Calculated properties

We ran LDA on monoclinic AlBiSe (P21/m, no. 11) (+1.2% uniaxial strain parallel to [010]) and found that its frequency of the lowest Γ-point optical mode (negative values denote imaginary frequencies) is 49.23 1/cm.

We ran r2SCAN on damiaoite (PtIn2) (+4.5% shear deformation between [110] and [001]) and found that its frequency of the lowest Γ-point optical mode (negative values denote imaginary frequencies) is 130.2 1/cm.